According to HSE06, Al at the Si position paired with a Si-site vacancy (AlSi–VSi) in beta-silicon carbide (remark: Al_Si–v_Si can rearrange into a lower defect; v_Si can rearrange into a lower defect) has a binding energy of the complex (positive if bound) for Fermi level at the conduction band minimum of -0.52 eV.